compound  symmetry  theory  result
NaCe3S6  Cmc21, no. 36  r²SCAN  electron mass (along a) 50 m_e
Ba2InO3F  P4/nmm, no. 129  r²SCAN  electron mass (in the ab plane) 0.32 m_e; electron mass (along c) 0.76 m_e